First-principles data

At the r2SCAN+U level, tetragonal Mn2CaBaO5 in P4/mmm, #123 (at 600 K) shows a phonon frequency at which cumulative κ_lat reaches 50% of the total of 99 cm^-1 and a phonon frequency at which cumulative κ_lat reaches 90% of the total of 299 cm^-1. At the DFT (r2SCAN) level, GaMo2C MAX phase (at 300 K) shows a phonon frequency at which cumulative κ_lat reaches 50% of the total of 105 cm^-1 and a phonon frequency at which cumulative κ_lat reaches 90% of the total of 209 cm^-1. According to DFT (r2SCAN), monoclinic calcium metatantalate in C2/m, #12 (at 300 K) has a phonon frequency at which cumulative κ_lat reaches 50% of the total of 64 cm^-1 and a phonon frequency at which cumulative κ_lat reaches 90% of the total of 250 cm^-1. According to DFT (r2SCAN), monoclinic TiPO4F in C2/c, #15 (at 600 K) has a phonon frequency at which cumulative κ_lat reaches 50% of the total of 90 cm^-1 and a phonon frequency at which cumulative κ_lat reaches 90% of the total of 359 cm^-1. At the DFT (r2SCAN) level, rhombohedral MgCaSe2 in R-3m, #166 (at 600 K) shows a phonon frequency at which cumulative κ_lat reaches 50% of the total of 84 cm^-1 and a phonon frequency at which cumulative κ_lat reaches 90% of the total of 149 cm^-1. According to r2SCAN+rVV10, tetragonal Mn3MgTe4 in P-4m2, #115 (at 300 K) has a phonon frequency at which cumulative κ_lat reaches 50% of the total of 26 cm^-1 and a phonon frequency at which cumulative κ_lat reaches 90% of the total of 55 cm^-1. At the r2SCAN+rVV10 level, monoclinic ordered RhTeI0.5Br0.5 in Cm, #8 (at 600 K) shows a phonon frequency at which cumulative κ_lat reaches 50% of the total of 46 cm^-1 and a phonon frequency at which cumulative κ_lat reaches 90% of the total of 78 cm^-1. According to DFT (r2SCAN), alpha-pentatantalum trisilicide (at 600 K) has a phonon frequency at which cumulative κ_lat reaches 50% of the total of 87 cm^-1 and a phonon frequency at which cumulative κ_lat reaches 90% of the total of 135 cm^-1. At the DFT (r2SCAN) level, monoclinic WCa2O5 in C2, #5 (at 600 K) shows a phonon frequency at which cumulative κ_lat reaches 50% of the total of 56 cm^-1 and a phonon frequency at which cumulative κ_lat reaches 90% of the total of 383 cm^-1. According to DFT (r2SCAN), Pt2SeS in P-4m2 (at 300 K) has a phonon frequency at which cumulative κ_lat reaches 50% of the total of 50 cm^-1 and a phonon frequency at which cumulative κ_lat reaches 90% of the total of 100 cm^-1. At the r2SCAN+U level, βI-lithium cobalt orthosilicate (at 600 K) shows a phonon frequency at which cumulative κ_lat reaches 50% of the total of 69 cm^-1 and a phonon frequency at which cumulative κ_lat reaches 90% of the total of 123 cm^-1. At the DFT (r2SCAN) level, orthorhombic Bi2OS2 in Cmc2_1, #36 (at 300 K) shows a phonon frequency at which cumulative κ_lat reaches 50% of the total of 30 cm^-1 and a phonon frequency at which cumulative κ_lat reaches 90% of the total of 153 cm^-1. According to r2SCAN+rVV10, rhombohedral ordered BaSe0.5S0.5 in R-3m, #166 (at 600 K) has a phonon frequency at which cumulative κ_lat reaches 50% of the total of 50 cm^-1 and a phonon frequency at which cumulative κ_lat reaches 90% of the total of 91 cm^-1. At the DFT (r2SCAN) level, RuSi2 in Cmce (at 300 K) shows a phonon frequency at which cumulative κ_lat reaches 50% of the total of 98 cm^-1 and a phonon frequency at which cumulative κ_lat reaches 90% of the total of 223 cm^-1. At the r2SCAN+rVV10 level, triclinic Ga2ZnTe3S in P1, #1 (at 300 K) shows a phonon frequency at which cumulative κ_lat reaches 50% of the total of 36 cm^-1 and a phonon frequency at which cumulative κ_lat reaches 90% of the total of 64 cm^-1. At the DFT (r2SCAN) level, monoclinic lanthanum disulphide (at 300 K) shows a phonon frequency at which cumulative κ_lat reaches 50% of the total of 55 cm^-1 and a phonon frequency at which cumulative κ_lat reaches 90% of the total of 134 cm^-1.